ordered Ta2.5Nb2.5Mo [C2/m]
functional: r2SCAN
volume of the conventional unit cell (24 atoms): 421.4 Å³

copper cadmium zinc selenide (CuCdZn5Se7) [R3m]
functional: PBEsol
unit cell volume (hexagonal axes, Z = 3): 952.1 Å³

Hf3ZrCo2 [Pmc21]
functional: r2SCAN
volume of the unit cell: 216.9 Å³
number of atoms in the cell: 12

Sr4Mn3O8Cl2 [I4/mmm]
functional: r²SCAN+U
volume of the unit cell (Z = 2): 482.1 Å³

IrAl5 [R-3c]
functional: PBEsol
cell volume V (hexagonal axes, 36 atoms): 537.4 Å³

NbAlP2I2 [P2/m]
functional: PBE+D3(BJ)
unit cell volume (Z = 1): 141.7 Å³

RbScH2P2O6 [P-3m1]
functional: r2SCAN
unit cell volume: 187.1 Å³
number of formula units Z: 1

La3As2Bi [P-3m1]
functional: r2SCAN
conventional cell volume: 192.0 Å³
number of atoms in the cell: 6

CsKF2 [Fm-3m]
functional: r²SCAN+rVV10
cell volume V: 317.1 Å³
number of formula units Z: 4
volume per atom: 19.82 Å³

La5Ag2In [I4/mcm]
functional: r2SCAN
unit-cell volume: 1006 Å³
number of atoms in the cell: 32

calcium silver magnesium silicide (CaAgMgSi2) [I-4m2]
functional: r2SCAN
volume of the unit cell: 198.2 Å³
number of atoms in the cell: 10

osmium beryllium silicide (OsBe2Si2) [R-3m]
functional: r2SCAN
cell volume V (hexagonal axes): 170.7 Å³
number of atoms in the cell: 15
volume per atom: 11.38 Å³

Sc4SiGe3 [Cm]
functional: r2SCAN
cell volume V: 301.6 Å³
number of formula units Z: 2

Nb2Ni [I4/mcm]
functional: r2SCAN
unit cell volume: 186.9 Å³
number of atoms in the cell: 12

YRh3B2 [P6/mmm]
functional: r2SCAN
unit cell volume (6 atoms): 78.50 Å³

NaCaZr2F11 [Cm]
functional: r2SCAN
cell volume V: 467.4 Å³
number of atoms in the cell: 30

ε-FeO2H
functional: r²SCAN+rVV10
cell volume V: 65.12 Å³
number of formula units Z: 2

zinc fluoride (Zn3F7) [I-4m2]
functional: r²SCAN+rVV10
unit cell volume (20 atoms): 261.4 Å³
volume per atom: 13.07 Å³

intermetallic Y2PtAg [Fm-3m]
functional: PBEsol
unit cell volume (Z = 4): 344.9 Å³

zinc mercury telluride (ZnHg3Te4) [R3m]
functional: PBEsol
unit-cell volume (hexagonal axes): 787.5 Å³
number of formula units Z: 3
volume per atom: 32.81 Å³

ordered Sn0.5Ge0.5 [Cm]
functional: GFN1-xTB (tight binding)
unit cell volume: 564.7 Å³
number of atoms in the cell: 20
volume per atom: 28.24 Å³

PbK2S2O8 [R-3m]
functional: LDA
conventional cell volume (hexagonal axes, 39 atoms): 505.1 Å³
volume per atom: 12.95 Å³

La2ScPt3Ge4 [P-4m2]
functional: r2SCAN
unit cell volume (Z = 1): 202.9 Å³

blue bronze Mo10K3O30
functional: r²SCAN+rVV10
conventional cell volume (Z = 2): 1186 Å³

Nb2Ta4Mo3 [P-3m1]
functional: r2SCAN
unit cell volume (9 atoms): 153.8 Å³

Nb6Ti2C4AsP3 [Cm]
functional: SevenNet-0 (machine-learned potential)
unit-cell volume: 439.0 Å³
number of atoms in the cell: 32
volume per atom: 13.72 Å³

intermetallic CaGaAl [P6_3/mmc]
functional: r2SCAN
remark: doubtful: it relaxed to a cell whose proportions differ from the given one's by over 8%
cell volume V (12 atoms): 272.2 Å³
volume per atom: 22.68 Å³

Mn3Si [Pm-3n]
functional: PBEsol
volume of the unit cell (8 atoms): 85.78 Å³
volume per atom: 10.72 Å³

Sn6CrGe6Te13 [R3]
functional: r2SCAN
unit-cell volume (hexagonal axes): 2318 Å³
number of atoms in the cell: 78

CaGeCl4 [C2/m]
functional: r²SCAN+rVV10
unit cell volume (12 atoms): 316.0 Å³

ZnWN2 [P63mc]
functional: r2SCAN
volume of the conventional unit cell (8 atoms): 84.00 Å³
volume per atom: 10.50 Å³

ordered Cd0.5Zn0.5S0.25Te0.75 [R3m]
functional: PET-OMat-S (machine-learned potential)
unit cell volume (hexagonal axes): 730.5 Å³
number of atoms in the cell: 24
volume per atom: 30.44 Å³